Simulation summary

Q: What does r2SCAN+U give for BaCu(CO₃)F₂ in P6₃/m, No. 176?
A: The unit cell volume is 198.1 Å³, the number of formula units Z is 2 and the volume per atom is 12.38 Å³.